Simulation summary

We ran DFT (PBEsol) on Y4AsSb2Se in P2/m and found that its cell volume V (8 atoms) is 207.7 Å³. We ran SevenNet-0 (machine-learned potential) on D022 VNi3 in I4/mmm and found that its cell volume V is 89.31 Å³ and its number of formula units Z is 2. We ran r2SCAN+D4 on In7P6Sb in R3m and found that its cell volume V (hexagonal axes, Z = 3) is 1123 Å³. We ran PBEsol+D3(BJ) on Sn2S3Se in P21/m and found that its cell volume V is 263.1 Å³ and its number of formula units Z is 2. We ran DFT (r2SCAN) on Rb3MoN3 in Cmcm and found that its cell volume V (Z = 4) is 727.4 Å³. When Cd2HgTe3 in P3m1 is calculated with PBEsol+D3(BJ), the cell volume V (Z = 1) is 196.0 Å³. We ran DFT (PBEsol) on Y4NO3 in Pm-3m and found that its cell volume V (Z = 1) is 109.1 Å³ and its volume per atom is 13.63 Å³. We ran r2SCAN+rVV10 on Mg2ZnTeO6 in Pna2_1 and found that its cell volume V (40 atoms) is 437.6 Å³ and its volume per atom is 10.94 Å³. We ran TPSS on LiLaAg2 in R-3m and found that its cell volume V (hexagonal axes, Z = 3) is 275.6 Å³. We ran r2SCAN+rVV10 on Au2HgGeS2Se2 in C2 and found that its cell volume V (16 atoms) is 391.3 Å³. We ran hybrid DFT (HSE06) on Mg2PtAl in P6_3/mmc and found that its cell volume V (Z = 2) is 141.7 Å³. We ran DFT (LDA) on InBP2 in P-4m2 and found that its cell volume V is 68.35 Å³, its number of formula units Z is 1 and its volume per atom is 17.09 Å³.